Computed values

[PBEsol+DMFT] hexagonal NiTa6Ge2 in P-62m: electronic specific-heat coefficient γ = 8.136 mJ/(mol K²)
[PBEsol+DMFT] tetragonal GaRuCa2N in P4/mmm: electronic specific-heat coefficient γ = 4.170 mJ/(mol K²)
[DFT (r2SCAN)] tetragonal Nb21Ta8 in I4/m: energy above hull (E_hull) = 2 meV/atom, E_coh = 6.85 eV per atom, electronic density of states at the Fermi level N(EF) = 1.35 per eV per atom, γ_band = 92.2 mJ/(mol K²), crystallographic density Dx = 10.8 g/cc, formation energy per atom including spin-orbit coupling = -0.004 eV per atom
[DFT (r2SCAN)] Sr2Pt4Zn3Ga in P-4m2: energy above hull (E_hull) = 11 meV/atom, E_coh = 4.16 eV per atom, electronic density of states at the Fermi level N(EF) = 0.38 per eV per atom, γ_band = 8.9 mJ/(mol K²), crystallographic density Dx = 10.42 g/cc, formation energy per atom including spin-orbit coupling = -0.768 eV per atom